DFT results

Q: What does PBE0+SOC give for Hg₄Mg₃Se₂Te₅ (R3m, No. 160)?
A: The volume of the conventional unit cell (hexagonal axes) is 1364 Å³ and the number of atoms in the cell is 42.

Q: What does r2SCAN give for Ba₂RhAu₃In₄ (P4̄m2, No. 115)?
A: The unit cell volume is 256.5 Å³ and the number of atoms in the cell is 10.